DFT results

| crystal | space group | method | remark | bulk modulus divided by modulus of rigidity | v<sub>l</sub> [km s⁻¹] | transverse sound velocity [km s⁻¹] | v<sub>m</sub> [km s⁻¹] | θ<sub>Debye</sub> [K] | minimum lattice thermal conductivity [W/m-K] |
|---|---|---|---|---|---|---|---|---|---|
| LaNi<sub>2</sub>Rh<sub>3</sub> | P6/mmm, no. 191 | r²SCAN | metallic, and in good metals electrons carry most of the heat | 2.39 | 5.30 | 2.75 | 3.07 | 363 | 0.95 |
| HgCdTe<sub>2</sub> | R3m, no. 160 | r²SCAN+rVV10 | - | 3.20 | 2.99 | 1.40 | 1.58 | 144 | 0.30 |
| Tl<sub>2</sub>Zr<sub>3</sub>OF<sub>12</sub> | R-3m, no. 166 | r²SCAN | - | 2.02 | 4.34 | 2.37 | 2.65 | 324 | 0.86 |
| CaYNi<sub>2</sub> | Amm2, no. 38 | r²SCAN | metallic, and in good metals electrons carry most of the heat | 2.12 | 4.31 | 2.32 | 2.59 | 280 | 0.66 |
| CaYIn | P6<sub>3</sub>/mmc, no. 194 | r²SCAN | metallic, and in good metals electrons carry most of the heat | 1.40 | 4.37 | 2.65 | 2.93 | 283 | 0.57 |
| Ti2PdZn8 | C2/m | r²SCAN | metallic, and in good metals electrons carry most of the heat | 2.64 | 4.75 | 2.38 | 2.67 | 326 | 0.89 |
| C<sub>6</sub>H<sub>12</sub>Cl<sub>4</sub>N<sub>2</sub>O<sub>2</sub>Sn | P-1, no. 2 | r²SCAN+rVV10 | - | 2.15 | 3.05 | 1.63 | 1.82 | 238 | 0.67 |
| Hf<sub>2</sub>NiIr<sub>3</sub>Si<sub>4</sub> | P-4m2, no. 115 | r²SCAN | metallic, and in good metals electrons carry most of the heat | 3.43 | 4.95 | 2.27 | 2.56 | 308 | 0.87 |